At the r2SCAN+rVV10 level, amorphous C64H36 at 2.627 g/cm³ (remark: a learned potential made the glass; the glass is under strong stress) shows a phonon contribution to the entropy at room temperature of 0.374 k_B per atom and an E_ZPE of 236 meV per atom.
According to DFT (r2SCAN), MgPtAu2 (I-4m2) has an energy above the convex hull of 45 meV per atom, an energy of cohesion of 4.03 eV atom⁻¹, an electronic density of states at the Fermi level N(EF) of 0.23 per eV per atom, a bare linear specific-heat coefficient γb of 2.16 mJ/(mol K²), a density of 15.4 g/cm3 and an E_form (SOC) of -0.469 eV atom⁻¹.
At the PBEsol+DMFT level, TiAl4 (I4/m) shows a γel of 9.550 mJ/(mol K²).
According to PBEsol+DMFT, TiCo2Ni (I-4m2) has a γel of 41.04 mJ/(mol K²).
At the DFT (r2SCAN) level, Hf3Nb2Ga3 (P63/mcm) shows an energy above the convex hull of 0.0 meV per atom, an energy of cohesion of 5.59 eV atom⁻¹, an electronic density of states at the Fermi level N(EF) of 0.36 per eV per atom, a bare linear specific-heat coefficient γb of 6.80 mJ/(mol K²), a density of 10.52 g/cm3 and an E_form (SOC) of -0.537 eV atom⁻¹.
According to DFT (r2SCAN), ZrRhIrSn (F-43m) has an energy above the convex hull of 106 meV per atom, an energy of cohesion of 6.08 eV atom⁻¹, an electronic density of states at the Fermi level N(EF) of 0.32 per eV per atom, a bare linear specific-heat coefficient γb of 3.00 mJ/(mol K²), a density of 12.17 g/cm3 and an E_form (SOC) of -0.684 eV atom⁻¹.
At the DFT (r2SCAN) level, Cu10Sn3 with Sb on 2 of 6 Sn sites shows a volume change vs. the unreacted elements of -9.47 %, a heat of formation of 0.0422 eV/atom and an energy relative to competing phases of 0.0581 eV/atom.
According to r2SCAN+rVV10, Cs2LiCu2Br6 (C2/m) has an energy above the convex hull of 37 meV per atom, an energy of cohesion of 3.08 eV atom⁻¹, an electronic density of states at the Fermi level N(EF) of 0.37 per eV per atom, a bare linear specific-heat coefficient γb of 9.6 mJ/(mol K²) and a density of 4.36 g/cm3.
According to PBEsol+DMFT, NiCu6 (P-1) has a γel of 8.638 mJ/(mol K²).
At the PBEsol+DMFT level, VZn2Al (P4/mmm) shows a γel of 4.236 mJ/(mol K²).
According to DFT (r2SCAN), Zr6C5O (C2/m) has an energy above the convex hull of 0.0 meV per atom, an energy of cohesion of 7.63 eV atom⁻¹, an electronic density of states at the Fermi level N(EF) of 0.21 per eV per atom, a bare linear specific-heat coefficient γb of 5.9 mJ/(mol K²) and a density of 6.68 g/cm3.
At the DFT (r2SCAN) level, Zr2Ag (P4/nmm) shows an energy above the convex hull of 65 meV per atom, an energy of cohesion of 4.78 eV atom⁻¹, an electronic density of states at the Fermi level N(EF) of 1.03 per eV per atom, a bare linear specific-heat coefficient γb of 7.26 mJ/(mol K²) and a density of 7.60 g/cm3.
At the DFT (r2SCAN) level, CaLa5Mg6 (Cmmm) shows an energy above the convex hull of 10 meV per atom, an energy of cohesion of 2.78 eV atom⁻¹, an electronic density of states at the Fermi level N(EF) of 1.00 per eV per atom, a bare linear specific-heat coefficient γb of 28.2 mJ/(mol K²) and a density of 3.86 g/cm3.
At the DFT (r2SCAN) level, NdCr2Si2 (I4/mmm) shows an energy above the convex hull of 0.0 meV per atom, an electronic density of states at the Fermi level N(EF) of 0.42 per eV per atom, a bare linear specific-heat coefficient γb of 4.95 mJ/(mol K²), a density of 5.63 g/cm3 and a total magnetic moment without the 4f contribution of 0.00 μB per formula unit.
At the DFT (r2SCAN) level, Pd3AuB (C2/m) shows an energy above the convex hull of 32 meV per atom, an energy of cohesion of 4.58 eV atom⁻¹, an electronic density of states at the Fermi level N(EF) of 0.32 per eV per atom, a bare linear specific-heat coefficient γb of 3.75 mJ/(mol K²), a density of 12.27 g/cm3 and an E_form (SOC) of -0.190 eV atom⁻¹.
According to DFT (r2SCAN), SrRh6SbAs3 (P-6m2) has an energy above the convex hull of 32 meV per atom, an energy of cohesion of 4.79 eV atom⁻¹, an electronic density of states at the Fermi level N(EF) of 0.52 per eV per atom, a bare linear specific-heat coefficient γb of 13.5 mJ/(mol K²), a density of 9.59 g/cm3 and an E_form (SOC) of -0.642 eV atom⁻¹.
At the DFT (r2SCAN) level, CuZn(SO4)2 (P21/c) shows a 50 K vibrational entropy of 16 J/(mol K), a 100 K vibrational entropy of 56 J/(mol K), a 200 K vibrational entropy of 140 J/(mol K), a 298 K vibrational entropy of 210 J/(mol K), a 600 K vibrational entropy of 370 J/(mol K) and a 1000 K vibrational entropy of 509 J/(mol K).
According to DFT (r2SCAN), TiTa2O6 (P4_2/mnm) has an energy above the convex hull of 24 meV per atom, an energy of cohesion of 7.23 eV atom⁻¹, an electronic density of states at the Fermi level N(EF) of 0.07 per eV per atom, a bare linear specific-heat coefficient γb of 1.44 mJ/(mol K²), a density of 8.06 g/cm3 and an E_form (SOC) of -3.040 eV atom⁻¹.
At the DFT (r2SCAN) level, ScZr5Al6 (Immm) shows an energy above the convex hull of 59 meV per atom, an energy of cohesion of 4.98 eV atom⁻¹, an electronic density of states at the Fermi level N(EF) of 0.69 per eV per atom, a bare linear specific-heat coefficient γb of 19.7 mJ/(mol K²) and a density of 4.77 g/cm3.
At the DFT (r2SCAN) level, MgHgS2 (Cm) shows a 50 K vibrational entropy of 28.8 J/(mol K), a 100 K vibrational entropy of 57.6 J/(mol K), a 200 K vibrational entropy of 105.6 J/(mol K), a 298 K vibrational entropy of 140.0 J/(mol K), a 600 K vibrational entropy of 206.4 J/(mol K) and a 1000 K vibrational entropy of 256.4 J/(mol K).
At the DFT (r2SCAN) level, Hf3TaFe4 (P4/mmm) shows an energy above the convex hull of 81 meV per atom, an energy of cohesion of 5.83 eV atom⁻¹, an electronic density of states at the Fermi level N(EF) of 0.45 per eV per atom, a bare linear specific-heat coefficient γb of 8.48 mJ/(mol K²), a density of 12.87 g/cm3 and an E_form (SOC) of -0.126 eV atom⁻¹.
According to DFT (r2SCAN), La3Cu2Zn (P4/mmm) has an energy above the convex hull of 39 meV per atom, an energy of cohesion of 3.69 eV atom⁻¹, an electronic density of states at the Fermi level N(EF) of 0.85 per eV per atom, a bare linear specific-heat coefficient γb of 12.00 mJ/(mol K²) and a density of 6.75 g/cm3.
At the r2SCAN+rVV10 level, Y3In3TiSe8 (R-3m) shows an energy above the convex hull of 70 meV per atom, an energy of cohesion of 4.60 eV atom⁻¹, an electronic density of states at the Fermi level N(EF) of 0.07 per eV per atom, a bare linear specific-heat coefficient γb of 2.6 mJ/(mol K²) and a density of 5.11 g/cm3.
At the DFT (r2SCAN) level, Sc4AuC2 (Cmcm) shows an energy above the convex hull of 72 meV per atom, an energy of cohesion of 5.61 eV atom⁻¹, an electronic density of states at the Fermi level N(EF) of 0.50 per eV per atom, a bare linear specific-heat coefficient γb of 8.26 mJ/(mol K²), a density of 5.72 g/cm3 and an E_form (SOC) of -0.660 eV atom⁻¹.
According to PBEsol+DMFT, Nb5Te2 (I4/mmm) has a γel of 16.121 mJ/(mol K²).
At the DFT (r2SCAN) level, lithium metaborate dihydrate (LiB(OH)4) (Pbca) shows a 50 K vibrational entropy of 5 J/(mol K), a 100 K vibrational entropy of 22 J/(mol K), a 200 K vibrational entropy of 60 J/(mol K), a 298 K vibrational entropy of 98 J/(mol K), a 600 K vibrational entropy of 199 J/(mol K) and a 1000 K vibrational entropy of 295 J/(mol K).
According to DFT (r2SCAN), Sr3Ag9Al2 (Immm) has an energy above the convex hull of 73 meV per atom, an energy of cohesion of 2.93 eV atom⁻¹, an electronic density of states at the Fermi level N(EF) of 0.40 per eV per atom, a bare linear specific-heat coefficient γb of 13.2 mJ/(mol K²) and a density of 6.81 g/cm3.
According to DFT (r2SCAN), Sr2CuAu4Ga3 (P-4m2) has an energy above the convex hull of 30 meV per atom, an energy of cohesion of 3.54 eV atom⁻¹, an electronic density of states at the Fermi level N(EF) of 0.44 per eV per atom, a bare linear specific-heat coefficient γb of 10.4 mJ/(mol K²), a density of 9.74 g/cm3 and an E_form (SOC) of -0.585 eV atom⁻¹.
At the DFT (r2SCAN) level, gamma′-tetrairon nitride (Fe4N) shows a molar heat capacity at constant volume at 50 K of 23.0 J/(mol K), a molar heat capacity at constant volume at 100 K of 58.0 J/(mol K), a molar heat capacity at constant volume at 200 K of 90.0 J/(mol K), a molar heat capacity at constant volume at 298 K of 104.0 J/(mol K), a molar heat capacity at constant volume at 600 K of 118.0 J/(mol K) and a molar heat capacity at constant volume at 1000 K of 122.0 J/(mol K). In the lab, it shows a heat capacity of 122.4 J/(mol K) (298 K).
According to DFT (r2SCAN), Y2CuGa3 (P3m1) has an energy above the convex hull of 1 meV per atom, an energy of cohesion of 4.12 eV atom⁻¹, an electronic density of states at the Fermi level N(EF) of 0.20 per eV per atom, a bare linear specific-heat coefficient γb of 2.82 mJ/(mol K²) and a density of 6.31 g/cm3.
According to PBEsol+DMFT, W2Ru (P4/mmm) (on the lattice of Ta2Ru) has a γel of 11.406 mJ/(mol K²).
At the r2SCAN+rVV10 level, Cu2CdSnTe3Se (Cm) shows a 50 K vibrational entropy of 62.4 J/(mol K), a 100 K vibrational entropy of 148.0 J/(mol K), a 200 K vibrational entropy of 267.2 J/(mol K), a 298 K vibrational entropy of 342.4 J/(mol K), a 600 K vibrational entropy of 480.0 J/(mol K) and a 1000 K vibrational entropy of 580.8 J/(mol K).